Calculated properties

With MACE-MPA-0 (machine-learned potential), we obtain for PdNi3Si8 [Cmmm] a volume of the unit cell (24 atoms) of 342.5 Å³.
Calculations on rock-salt magnesium telluride with SCAN yield a conventional cell volume (Z = 4) of 209.3 Å³.
With r2SCAN, we obtain for barium digermanide [P-3m1] a unit cell volume of 83.63 Å³ and a number of atoms in the cell of 3.
Calculations on cupric oxide [P6$_{2}$22] with r2SCAN+U yield a cell volume V (Z = 3) of 58.86 Å³.
Calculations on alpha-silicon nitride [P31c] with vdW-DF-C09 yield a cell volume of 299.2 Å³ and a number of formula units Z of 4.
With r2SCAN, we obtain for Fe3CoP4 [Pmc21] a cell volume V (16 atoms) of 180.3 Å³ and a volume per atom of 11.27 Å³.
Calculations on the lanthanum nickel phosphide LaNi$_{2}$P$_{2}$ [I4/mmm] with r2SCAN yield a unit cell volume of 154.3 Å³, a number of formula units Z of 2 and a volume per atom of 15.43 Å³.
With LAK, we obtain for Ca$_{2}$AuAg intermetallic [P4/mmm] a unit cell volume (4 atoms) of 102.8 Å³.
With PBE, we obtain for cubic barium stannate [Pm-3m] a volume of the conventional unit cell (Z = 1) of 72.74 Å³.
With r2SCAN, we obtain for the lead zirconium tantalum oxide Pb$_{2}$ZrTaO$_{6}$ [P4/mmm] a cell volume (Z = 1) of 139.2 Å³.
With PET-OMat-S (machine-learned potential), we obtain for the strontium zirconium titanium oxide Sr$_{2}$ZrTiO$_{6}$ [I4/m] a unit cell volume of 264.0 Å³ and a number of formula units Z of 2.
With r2SCAN+rVV10, we obtain for NaSr5Ca2MnMo7O32 [P-4] a unit-cell volume (Z = 1) of 661.4 Å³.
Calculations on the thallium bismuth manganese oxide TlBi$_{2}$MnO$_{6}$ [P1] with r2SCAN+U yield a unit cell volume (Z = 1) of 142.6 Å³.
Calculations on the rubidium lithium osmium oxide RbLiOs$_{2}$O$_{6}$ [P6$_{3}$/mcm] with r2SCAN yield a unit cell volume of 312.0 Å³, a number of formula units Z of 2 and a volume per atom of 15.60 Å³.
Calculations on SnSi$_{3}$As$_{4}$S$_{4}$ [P1] with rev-vdW-DF2 yield a unit-cell volume of 289.4 Å³, a number of formula units Z of 1 and a volume per atom of 24.11 Å³.
With r2SCAN, we obtain for FeRh$_{36}$Sn$_{23}$ intermetallic [R3] a unit cell volume (hexagonal axes, Z = 3) of 3181 Å³.
With r2SCAN, we obtain for Ca$_{2}$La$_{3}$Ir$_{2}$ intermetallic [C2/m] a volume of the conventional unit cell (14 atoms) of 425.6 Å³.
With PET-OMat-S (machine-learned potential), we obtain for Sr3Hf3Al2C2 [P-4m2] a cell volume V of 228.8 Å³, a number of formula units Z of 1 and a volume per atom of 22.88 Å³.
With LAK, we obtain for the tin silicide SnSi$_{3}$ [Fmm2] a unit cell volume (16 atoms) of 404.6 Å³.
Calculations on cesium pentafluorotellurate(IV) [Pnma] with r2SCAN yield a unit cell volume (28 atoms) of 560.8 Å³.
Calculations on RbHfZr$_{2}$TaN$_{5}$ [P3m1] with r2SCAN yield a conventional cell volume of 130.8 Å³ and a number of formula units Z of 1.
With PBE, we obtain for IrOTe [P3m1] a volume of the conventional unit cell (3 atoms) of 53.74 Å³.
With GFN1-xTB (tight binding), we obtain for hexagonal-diamond germanium [P6$_{3}$/mmc] a unit cell volume of 97.39 Å³, a number of atoms in the cell of 4 and a volume per atom of 24.35 Å³.
With r2SCAN, we obtain for InGaAlN$_{2}$P [C2] a cell volume (24 atoms) of 364.5 Å³.